First-principles data

When K3Mg2CdH9 in P-3m1 is calculated with r2SCAN, the band gap Eg neglecting spin-orbit coupling (r2SCAN) is 1.63 eV. We ran r2SCAN on orthorhombic Sr-Cu-Al compound SrCuAl2 in Cmcm, no. 63 and found that its average volume of strontium atoms by Bader partitioning is 20.8 Å^3, its average volume of copper atoms by Bader partitioning is 27.0 Å^3 and its average volume of aluminum atoms by Bader partitioning is 19.5 Å^3. When cubic YB12(111)/β-Ta2N(0001) is calculated with r²SCAN+rVV10, the shortest distance across the interface is 2.38 Å. We ran r2SCAN on orthorhombic Sc-Ni-Ga compound ScNi4Ga2 in Fmmm, no. 69 and found that its cell volume per atom is 12.9 Å3/atom. When hexagonal In2ZnS4 in P-3m1, no. 164 is calculated with r²SCAN and r²SCAN+rVV10, the wavenumber of the highest-lying longitudinal polar phonon is 397 cm-1. We ran r2SCAN on cubic Pt-Zn compound PtZn4(201) surface in P213, no. 198 and found that its surface energy σ is 1.10 J/m^2. We ran MACE-MPA-0 (machine-learned potential) on tetragonal Fe-Cd-Ag compound FeCd2Ag in P4/mmm, no. 123 (+3% biaxial strain parallel to (001)) and found that its lowest zone-center optical phonon frequency (negative if imaginary) is 72.03 cm-1. When a neutral Co vacancy in Sc2IrCo in Fm-3m (32-atom cell, from the pure elements) is calculated with PBEsol, the energy of formation is 0.77 eV.